Computed values

According to DFT (r2SCAN), Zr2Pd3Ag in P4mm has a wavelength (dip in reflectance) of 700 nm and a reflectance (dip in reflectance) of 36 %.
At the DFT (r2SCAN) level, CaOs2P2 in I4/mmm shows a wavelength (dip in reflectance) of 660 nm and a reflectance (dip in reflectance) of 31 %.
At the DFT (r2SCAN) level, Mg4IrPdSi2 in P-6m2 shows a wavelength (dip in reflectance) of 720 nm and a reflectance (dip in reflectance) of 45 %.
According to DFT (r2SCAN), CaPdPtAl5 in Imm2 has a wavelength (dip in reflectance) of 570 nm and a reflectance (dip in reflectance) of 55 %.
According to DFT (r2SCAN), Y3RhPt2Zn2Sn in Amm2 has a wavelength (dip in reflectance) of 520 nm and a reflectance (dip in reflectance) of 44 %.
At the DFT (r2SCAN) level, NaLiSn2S4 in Fmm2 shows a wavelength (dip in reflectance) of 460 nm and a reflectance (dip in reflectance) of 20 %.
According to DFT (r2SCAN), Y2AgAu in Fm-3m has a wavelength (dip in reflectance) of 460 nm and a reflectance (dip in reflectance) of 25 %.
At the DFT (r2SCAN) level, LaPtGe3 in I4mm shows a wavelength (dip in reflectance) of 460 nm and a reflectance (dip in reflectance) of 53 %.